Rb2In3Br8 in C2/m by r²SCAN+rVV10 => formation energy relative to the convex hull 60 meV/atom, atomization energy per atom 2.88 eV per atom, density of states at the Fermi level 0.18 per eV per atom, band-structure Sommerfeld coefficient γ_band 5.5 mJ/(mol K²), density 4.40 g/cm³
Ca8MgGa2 in Immm by r2SCAN => formation energy relative to the convex hull 86 meV/atom, atomization energy per atom 2.35 eV per atom, density of states at the Fermi level 0.49 per eV per atom, band-structure Sommerfeld coefficient γ_band 12.6 mJ/(mol K²), density 2.26 g/cm³
CaAu in Cmcm by r2SCAN => formation energy relative to the convex hull 0.0 meV/atom, atomization energy per atom 3.60 eV per atom, density of states at the Fermi level 0.63 per eV per atom, band-structure Sommerfeld coefficient γ_band 2.96 mJ/(mol K²), density 7.81 g/cm³, formation energy with SOC -0.854 eV per atom
CaMgAu2Sb2 in Pm by r2SCAN => formation energy relative to the convex hull 11 meV/atom, atomization energy per atom 3.31 eV per atom, density of states at the Fermi level 0.05 per eV per atom, band-structure Sommerfeld coefficient γ_band 0.78 mJ/(mol K²), density 8.00 g/cm³, formation energy with SOC -0.705 eV per atom